Simulation summary

GeF2(011) [No. 19] was studied in r2SCAN+D4, where its surface energy equals 0.2 J/m2.